First-principles data

Q: What does MACE-MPA-0 (machine-learned potential) give for Co₃Cu₅ in Im3̄m?
A: The cell volume (Z = 2) is 187.4 Å³.

Q: What does r²SCAN give for F₂I₄PbRb₂ in I4/mmm?
A: The cell volume is 682.6 Å³ and the number of atoms in the cell is 18.